Computed values

* 3R-NbS2: DFT-r2SCAN Drude plasma frequency for E ∥ a 3.49 eV, plasma frequency for light polarized along b 3.49 eV, ω_p (E ∥ c) 0.56 eV